compound & symmetry & functional & result \\
\hline
TiTaN & P4/mmm, tetragonal & r2SCAN & field gradient Vzz (Ti) 1.78 ×10²¹ V/m²; field gradient's asymmetry (Ti) 0.00; quadrupole coupling size (Ti) 10.6 MHz; highest NQR line (Ti) 2.28 MHz; field gradient Vzz (Ta) -10.3 ×10²¹ V/m²; field gradient's asymmetry (Ta) 0.00 \\
C12H9AgN4O3 & P-1 & r2SCAN+rVV10 & field gradient Vzz (Ag) -20.9 ×10²¹ V/m²; field gradient's asymmetry (Ag) 0.12 \\
La2CuS4 & P2_1/c, monoclinic & r2SCAN & field gradient Vzz (Cu) 7.85 ×10²¹ V/m²; field gradient's asymmetry (Cu) 0.17; quadrupole coupling size (Cu) 41.8 MHz; highest NQR line (Cu) 21.0 MHz \\
Zn2TiO4 & Fd-3m & r2SCAN & field gradient Vzz (Zn) 1.32 ×10²¹ V/m²; field gradient's asymmetry (Zn) 0.00; quadrupole coupling size (Zn) 3.89 MHz; highest NQR line (Zn) 1.17 MHz; field gradient Vzz (Ti) 0.00 ×10²¹ V/m²; field gradient Vzz (O) 2.13 ×10²¹ V/m² \\
RuPt & Pmmn, orthorhombic & r2SCAN & field gradient Vzz (Ru) 0.41 ×10²¹ V/m²; quadrupole coupling size (Ru) 4.51 MHz \\
Mg4SnSi & P4/mmm & r2SCAN & field gradient Vzz (Si) -0.65 ×10²¹ V/m²; field gradient's asymmetry (Si) 0.00 \\
PbZnNiO4 & Imma, orthorhombic & r2SCAN+U & field gradient Vzz (Ni) 0.24 ×10²¹ V/m²; field gradient's asymmetry (Ni) 0.95; quadrupole coupling size (Ni) 0.956 MHz; highest NQR line (Ni) 0.544 MHz \\
SrCu2OSe & Cmcm & r2SCAN & field gradient Vzz (Se) -13.0 ×10²¹ V/m²; field gradient's asymmetry (Se) 0.83 \\
Pa2O4Te & R-3m, rhombohedral & r2SCAN & field gradient Vzz (Te) 5.52 ×10²¹ V/m²; field gradient's asymmetry (Te) 0.00 \\
Rb3Np2PuTe6 & P-31m & r2SCAN+rVV10 & field gradient Vzz (Te) 2.03 ×10²¹ V/m²; field gradient's asymmetry (Te) 0.41 \\
Cs8Br3Cl4F & C2/m, monoclinic & r2SCAN+rVV10 & field gradient Vzz (F) 0.31 ×10²¹ V/m²; field gradient's asymmetry (F) 0.27 \\
AgHg(SO4)2 & C2/m & r2SCAN & field gradient Vzz (Ag) -14.6 ×10²¹ V/m²; field gradient Vzz (S) -3.38 ×10²¹ V/m²; field gradient's asymmetry (S) 0.51; quadrupole coupling size (S) 5.68 MHz; highest NQR line (S) 2.96 MHz \\
Ag2Nb4O7(SeO3)4 & P-1, triclinic & r2SCAN & field gradient Vzz (Ag) -5.01 ×10²¹ V/m²; field gradient's asymmetry (Ag) 0.98 \\
FePO4·2H2O & P2_1/c, monoclinic & r2SCAN+U & field gradient Vzz (Fe) -1.38 ×10²¹ V/m²; field gradient's asymmetry (Fe) 0.36; field gradient Vzz (P) -0.33 ×10²¹ V/m²; field gradient's asymmetry (P) 0.80 \\
Fr2LiMoF6 & Fm-3m, cubic & r2SCAN+U & field gradient Vzz (Fr) 0.00 ×10²¹ V/m²; field gradient Vzz (Li) 0.00 ×10²¹ V/m²; field gradient Vzz (Mo) 0.00 ×10²¹ V/m²; field gradient Vzz (F) 8.94 ×10²¹ V/m²; field gradient's asymmetry (F) 0.00 \\
MgSnBi2 & I-42d, tetragonal & r2SCAN+rVV10 & field gradient Vzz (Bi) -73.4 ×10²¹ V/m²; field gradient's asymmetry (Bi) 0.60; quadrupole coupling size (Bi) 749 MHz; highest NQR line (Bi) 121 MHz \\
K2NaYI6 & R3, rhombohedral & r2SCAN+rVV10 & field gradient Vzz (Na) 0.083 ×10²¹ V/m²; field gradient's asymmetry (Na) 0.00; quadrupole coupling size (Na) 0.209 MHz; highest NQR line (Na) 0.105 MHz; field gradient Vzz (Y) 0.199 ×10²¹ V/m²; field gradient's asymmetry (Y) 0.00 \\
InNb6Te3Se5 & P-6, hexagonal & r2SCAN & field gradient Vzz (In) -3.71 ×10²¹ V/m²; field gradient's asymmetry (In) 0.00; quadrupole coupling size (In) 69.2 MHz; highest NQR line (In) 11.5 MHz; field gradient Vzz (Te) 4.98 ×10²¹ V/m²; field gradient's asymmetry (Te) 0.41 \\
lutetium carbodiimide & R-3c, rhombohedral & r2SCAN & field gradient Vzz (Lu) -2.20 ×10²¹ V/m²; field gradient's asymmetry (Lu) 0.00; quadrupole coupling size (Lu) 186 MHz; highest NQR line (Lu) 39.8 MHz; field gradient Vzz (C) -4.22 ×10²¹ V/m²; field gradient's asymmetry (C) 0.15 \\
WAl5 & P6322 & r2SCAN & field gradient Vzz (W) 15.0 ×10²¹ V/m²; field gradient's asymmetry (W) 0.00 \\
Cs2TaF7 & C2/c, monoclinic & r2SCAN & field gradient Vzz (Cs) 7.02 ×10²¹ V/m²; field gradient's asymmetry (Cs) 0.64; quadrupole coupling size (Cs) 0.582 MHz; highest NQR line (Cs) 0.119 MHz; field gradient Vzz (Ta) -18.8 ×10²¹ V/m²; field gradient's asymmetry (Ta) 0.86 \\
Y2RhGe3 & Pmm2, orthorhombic & r2SCAN & field gradient Vzz (Rh) 11.0 ×10²¹ V/m²; field gradient's asymmetry (Rh) 0.31 \\
Al2AmCl8 & P2/c, monoclinic & r2SCAN+rVV10 & field gradient Vzz (Al) -0.56 ×10²¹ V/m²; field gradient's asymmetry (Al) 0.43; quadrupole coupling size (Al) 2.00 MHz; highest NQR line (Al) 0.579 MHz \\
La8Ru2Ir3 & C2/m, monoclinic & r2SCAN & field gradient Vzz (Ru) -5.62 ×10²¹ V/m²; field gradient's asymmetry (Ru) 0.02; quadrupole coupling size (Ru) 62.5 MHz; highest NQR line (Ru) 18.8 MHz \\